Computed values

compound; space group; system; functional; distance from N to its farthest first-shell neighbor [Å]; mean lateral strain ε_lat [%]
In5 N2 Sb3; Imm2; ε_[010] = +0.8%, uniaxial; r2SCAN; 2.252; -0.315